DFT results

At the r²SCAN level, Nb3Ga2 [P4/mbm] shows a resistivity rise at 300 K of 0.37 % per K, a resistivity at 77 K of 2.5 μΩ cm, a resistivity of 8nm wire along best of three axes at 300 K of 24 μΩ cm, a current weighted mean free path at 300 K of 10 nm, a Drude lifetime at 300 K of 19 fs and an electronic thermal conductivity by Wiedemann Franz at 300 K of 39 W/(m K). According to GGA-PBEsol, monoclinic Ti4CN3 [P2/c] has a resistivity rise at 300 K of 0.48 % per K, a resistivity at 77 K of 0.86 μΩ cm, a resistivity of 8nm wire along best of three axes at 300 K of 29 μΩ cm, a current weighted mean free path at 300 K of 5.7 nm, a Drude lifetime at 300 K of 9.1 fs and an electronic thermal conductivity by Wiedemann Franz at 300 K of 42 W/(m K). At the r²SCAN level, monoclinic CuAl [P21/m] shows a resistivity rise at 300 K of 0.38 % per K, a resistivity at 77 K of 0.90 μΩ cm, a resistivity of 8nm wire along best of three axes at 300 K of 19 μΩ cm, a current weighted mean free path at 300 K of 21 nm, a Drude lifetime at 300 K of 19 fs and an electronic thermal conductivity by Wiedemann Franz at 300 K of 110 W/(m K). According to r²SCAN, hexagonal Mg2Tl [P-62m] has a resistivity rise at 300 K of 0.35 % per K, a resistivity at 77 K of 4.6 μΩ cm, a resistivity of 8nm wire along best of three axes at 300 K of 19 μΩ cm, a current weighted mean free path at 300 K of 7.5 nm, a Drude lifetime at 300 K of 8.0 fs and an electronic thermal conductivity by Wiedemann Franz at 300 K of 33 W/(m K).